First-principles data

Q: What does HSE give for Ge_Si at the Mo(110)/4H-SiC(0001) interface (1.22×10¹⁴ per cm²) (remark: an idealized interface; the same calculation in r2SCAN failed its lab check on Si and Ge)?
A: The energy cost of moving the impurity from the main interface site to an Si site deep inside the 4H polytype of SiC is 0.37 eV, the E_rel (X_Si, layer 3 of 4H-SiC) vs. main interface site is 0.25 eV and the E(Si site, 1st atomic layer of 4H-SiC) − E(main interface site) is 0.00 eV.

Task: estimate the HSE result for Cu as an interstitial at the interface of NiGe(001) on Ge(001) (1.03×10¹⁴ per cm²) (remark: another sort of site lies lower; the contact is strongly strained; an idealized interface; the same calculation in r2SCAN failed its lab check).
Answer: interstitial site energy in the bulk-like region of Ge, referenced to the main interfacial site 1.89 eV, ΔE (main interface site → interfacial interstitial site) 0.00 eV, impurity energy on the nickel sublattice in the fifth atomic plane of NiGe, referenced to the principal interfacial site 0.03 eV and ΔE (interstitial in NiGe interior minus main interface site) 1.34 eV